Calculated properties

Pd2InTe3 (palladium indium telluride) [P-3m1, #164] by r2SCAN+rVV10 => interband ε2 (0.5 eV) 60, interband ε2 (0.75 eV) 57, interband ε2 (1 eV) 49, interband ε2 (1.25 eV) 41, interband ε2 (1.5 eV) 34, interband ε2 (2 eV) 24
GeSiAsP [P3m1, #156], T = 300 K by r2SCAN+rVV10 => lattice thermal conductivity (a) 62 W/(m K), lattice thermal conductivity (b) 62 W/(m K), lattice thermal conductivity (c) 4.2 W/(m K)
SrTa2O6(101) (Pnma)/PbS(111) (Fm-3m) interface by r2SCAN+rVV10 with HSE06 band edges => valence offset (film less substrate) -3.12 eV, conduction offset (film less substrate) 1.24 eV
Ba2LaTaO6 [P21/c], Ba vacancy, in the growth that favours it most by r2SCAN with HSE06 band edges (remark: further charges may be stable) => formation energy with Fermi level at valence band top (charge +2) 1.96 eV, formation energy with Fermi level at valence band top (charge 0) 3.54 eV, formation energy with Fermi level at valence band top (charge -1) 4.32 eV, formation energy with Fermi level at valence band top (charge -2) 5.43 eV
CuSnIrS4 [Imma] by r2SCAN with spin–orbit coupling (remark: The undoped crystal's own electrons and holes change the coefficient by 10 μV/K or more up to 10¹⁹ per cm³ at 900 K, and the second set's often at heavier doping and lower temperature too. Those values hang on the gap, and on giving electrons and holes the same relaxation time. r2SCAN usually makes a gap too narrow. HSE06 gives these bands a gap of 1.54 eV) => undoped Seebeck coefficient with scattering by density of states (600 K) -754 μV/K, undoped Seebeck coefficient with scattering by density of states (900 K) -520 μV/K
NbZnAl intermetallic [Imma, #74] by r2SCAN meta-GGA => quadrupole coupling size (Zn) 4.00 MHz, highest NQR line (Zn) 1.14 MHz, field gradient Vzz (Al) 0.67 ×10²¹ V/m², field gradient's asymmetry (Al) 0.03, quadrupole coupling size (Al) 2.37 MHz, highest NQR line (Al) 0.712 MHz
Sr2AgCuSe2F2 [P-4m2, #115], conduction-band electrons by r2SCAN with spin–orbit coupling => Seebeck coefficient at 300 K (doping 1e+18 per cm³) -340 μV/K, Seebeck coefficient at 300 K (doping 1e+19 per cm³) -158 μV/K, Seebeck coefficient at 300 K (doping 1e+20 per cm³) -45 μV/K
LiNbO3-type ZnSnO3 [R3c] by WC (remark: doubtful: it includes the strain energy of another functional's geometry) => energy of formation -1.61 eV/atom
Y4SbTe2Se [P2/m, #10] by r2SCAN+rVV10 => bulk modulus 70 GPa
Au3Ga2Sn intermetallic [Pmma, #51] by r2SCAN meta-GGA => interband ε2 (3 eV) 10, interband ε2 (5 eV) 4.6
HfTaC2 (hafnium tantalum carbide) [R-3m, #166] by r2SCAN meta-GGA => states at the Fermi level 0.27 per eV per atom
Ca3P4 (calcium phosphide) [Fdd2, #43] by r2SCAN meta-GGA => bulk over shear modulus 1.52, longitudinal sound speed 6.22 km/s, transverse sound speed 3.68 km/s, mean sound speed 4.08 km/s, Debye temperature 431 K, minimum lattice thermal conductivity 0.95 W/(m K)
Na2Si2S5 [Cmcm, #63], wavelength: 355, thickness: 2000, diameter: 80, bias: 5, gap: HSE06, bands: semilocal, hole mobility: 0.8 by a photodiode's simulation (drift-diffusion from r2SCAN+rVV10 and HSE06, with an input set by hand) (remark: with an input set by hand; for evenly absorbed light, since the calculation absorbs none) => photodiode bandwidth 0.12 GHz, saturation current density 29.2 A/cm²
NiIn2 [P4/mmm] by r2SCAN meta-GGA => energy of formation -0.13 eV/atom
ScVPt2Sn2 intermetallic [Pmn21, #31] by r2SCAN meta-GGA => electrons per atom (filled shells, Sc 3d) 1.8, band centre from the valence band top (filled shells, Sc 3d) -2.08 eV, electrons per atom (filled shells, V 3d) 3.8, band centre from the valence band top (filled shells, V 3d) -1.58 eV, electrons per atom (filled shells, Pt 5d) 8.9, band centre from the valence band top (filled shells, Pt 5d) -3.89 eV
Sr2CdO3 (strontium cadmium oxide) [Immm, #71] by DFT (PBEsol) => volume 15.4 Å³/atom